Compound	Space group	Functional	Result
CsCl-type ScAg	-	r2SCAN	second-order elastic constant C11 116 GPa; second-order elastic constant C12 75.9 GPa; second-order elastic constant C44 47.8 GPa
MnPdPt2	P4/mmm	r2SCAN	second-order elastic constant C11 276 GPa; second-order elastic constant C12 180 GPa; second-order elastic constant C13 161 GPa; second-order elastic constant C33 261 GPa; second-order elastic constant C44 103 GPa; second-order elastic constant C66 119 GPa
Mn4GaGe3	R3	r2SCAN	second-order elastic constant C11 133 GPa; second-order elastic constant C12 48.0 GPa; second-order elastic constant C13 54.3 GPa; second-order elastic constant C33 129 GPa; second-order elastic constant C44 56.6 GPa; second-order elastic constant C14 7.7 GPa
BiSc4Se3	Pmmm	r2SCAN	second-order elastic constant C11 133 GPa; second-order elastic constant C12 26.6 GPa; second-order elastic constant C13 76.9 GPa; second-order elastic constant C22 186 GPa; second-order elastic constant C23 24.9 GPa; second-order elastic constant C33 139 GPa
NaFe(SeO4)2	C2/m	r2SCAN+U	second-order elastic constant C11 77.5 GPa; second-order elastic constant C12 37.0 GPa; second-order elastic constant C13 13.5 GPa; second-order elastic constant C22 168 GPa; second-order elastic constant C23 26.1 GPa; second-order elastic constant C33 43.6 GPa
Ti4NbRu	C2/m	r2SCAN	second-order elastic constant C46 -11.2 GPa
Ga2Al3O8	C2/m	r2SCAN	second-order elastic constant C44 108 GPa; second-order elastic constant C55 80.0 GPa; second-order elastic constant C66 83.2 GPa; second-order elastic constant C15 26.0 GPa; second-order elastic constant C25 -25.4 GPa; second-order elastic constant C35 -37.0 GPa
Ba2NbO3N	Cmcm	r2SCAN	second-order elastic constant C44 71.9 GPa; second-order elastic constant C55 40.2 GPa; second-order elastic constant C66 40.0 GPa
VSn	P6/mmm	r2SCAN	second-order elastic constant C11 178 GPa; second-order elastic constant C12 55.6 GPa; second-order elastic constant C13 29.7 GPa; second-order elastic constant C33 193 GPa; second-order elastic constant C44 64.9 GPa
La2Ir4Ge3Si	P-4m2	r2SCAN	second-order elastic constant C11 230 GPa; second-order elastic constant C12 137 GPa; second-order elastic constant C13 124 GPa; second-order elastic constant C33 249 GPa; second-order elastic constant C44 69.7 GPa; second-order elastic constant C66 46.1 GPa
ScTaC2	R-3m	r2SCAN	second-order elastic constant C11 506 GPa; second-order elastic constant C12 116 GPa; second-order elastic constant C13 120 GPa; second-order elastic constant C33 473 GPa; second-order elastic constant C44 187 GPa; second-order elastic constant C14 14.0 GPa
MgCoB4	Pbam	r2SCAN	second-order elastic constant C44 134 GPa; second-order elastic constant C55 135 GPa; second-order elastic constant C66 224 GPa